First-principles data

Within r2SCAN, Cr8MnSe16Zn3 (space group R3m, rhombohedral) is found to have a unit cell volume (hexagonal axes, 84 atoms) of 1770 Å³ and a volume per atom of 21.07 Å³.

Within PBEsol, Ca3Cu3Ga6SnSi2 (space group C2) is found to have a unit cell volume (30 atoms) of 548.4 Å³ and a volume per atom of 18.28 Å³.

Nb48SbSi15 (space group P1, triclinic) was studied in r2SCAN, where its unit cell volume equals 1099 Å³ and its number of atoms in the cell equals 64.

Within r2SCAN, C2LiO2 (space group C2/m, monoclinic) is found to have a unit cell volume (20 atoms) of 219.4 Å³.

Within mBEEF, IrMgSc2 (space group P4/mmm, tetragonal) is found to have a unit cell volume (Z = 1) of 81.39 Å³.

Within HSEsol, AgCuY3Zn (space group I4/mmm, tetragonal) is found to have a unit cell volume (Z = 4) of 530.7 Å³ and a volume per atom of 22.11 Å³.

ZrRhAs (space group F-43m) was studied in HSE06, where its unit cell volume equals 220.6 Å³, its number of formula units Z equals 4 and its volume per atom equals 18.39 Å³.

Within r2SCAN, Pb3Cu8O16 (space group P-4) is found to have a unit cell volume (Z = 1) of 310.2 Å³.

rutile-type CrO2 was studied in r2SCAN, where its unit cell volume equals 56.46 Å³ and its number of formula units Z equals 2.

weberite-type Ag2O7Te2 was studied in MACE-MPA-0 (machine-learned potential), where its unit cell volume (44 atoms) equals 593.4 Å³.

Within rigid-ion Morse (force field), Mg2O3Zn (space group Immm, orthorhombic) is found to have a unit cell volume (Z = 2) of 112.4 Å³.

Within r2SCAN+rVV10, AlHf6P2 (space group Ibam, orthorhombic) is found to have a unit cell volume (36 atoms) of 657.7 Å³.

Within r2SCAN, HfNa8P4 (space group Fd-3m, cubic) is found to have a unit cell volume (104 atoms) of 2500 Å³.

As8Hf3Si3 (space group Imm2, orthorhombic) was studied in r2SCAN, where its unit cell volume equals 621.4 Å³ and its number of atoms in the cell equals 28.

Within PET-MAD-S 1.6 (machine-learned potential), Bi2CaTl2 (space group Cmcm, orthorhombic) (remark: doubtful: it relaxed to a cell whose proportions differ from the given one's by over 8%) is found to have a unit cell volume of 628.6 Å³, a number of atoms in the cell of 20 and a volume per atom of 31.43 Å³.

CdFeOS (space group R3m) was studied in PET-OMat-S (machine-learned potential) (remark: doubtful: it relaxed to a cell whose proportions differ from the given one's by over 8%), where its unit cell volume (hexagonal axes, Z = 3) equals 184.1 Å³ and its volume per atom equals 15.34 Å³.